Formula; Symmetry; Method; Result
lithium zinc manganese oxide (Li2ZnMnO4); #187; DFT-PBE; "unit cell volume 83.32 Å³; number of atoms in the cell 8"
rutile germanium dioxide; -; DFT (LDA); "unit cell volume 55.42 Å³; number of atoms in the cell 6"
LiBO2; P21/c; DFT-PBEsol; "unit cell volume 149.1 Å³; number of atoms in the cell 16"
barium tantalum oxide (Ba3TaO6); #12; DFT-r2SCAN; unit cell volume (20 atoms) 350.0 Å³
PtNi intermetallic; #166; optB86b-vdW; "unit cell volume (hexagonal axes) 79.92 Å³; number of atoms in the cell 6"
Zn2CdS2Se; #156; PET-OMat-S+D3(BJ) (machine-learned potential); unit cell volume (6 atoms) 134.1 Å³
PtNiZn2 intermetallic; #47; DFT-PBEsol; "unit cell volume 51.07 Å³; number of atoms in the cell 4"
strontium hexaboride; #221; HSE06+D3; unit cell volume (7 atoms) 71.33 Å³
LiBF4; I41/a; r2SCAN0; "unit cell volume 256.1 Å³; number of atoms in the cell 24"
cesium indium aluminum iodide (CsInAl2I8); #148; r2SCAN+rVV10; "unit cell volume (hexagonal axes) 1562 Å³; number of atoms in the cell 36"
thallium cobalt fluoride (TlCoF6); #148; r2SCAN+rVV10; "unit cell volume (hexagonal axes) 309.4 Å³; number of formula units Z 3"
PdMg intermetallic; #166; AM05; unit cell volume (hexagonal axes, Z = 3) 94.15 Å³
AlB2N2P; #156; MACE-MPA-0 (machine-learned potential); "unit cell volume 112.9 Å³; number of atoms in the cell 12; volume per atom 9.406 Å³"
CrFeCuAgO4; #10; r2SCAN+U; unit cell volume (Z = 1) 93.52 Å³
gallium phosphide; #194; MACE-MPA-0 (machine-learned potential); unit cell volume (Z = 2) 68.29 Å³
CrCo2Pt3 intermetallic; #65; DFT-r2SCAN; "unit cell volume (Z = 4) 331.2 Å³; volume per atom 13.80 Å³"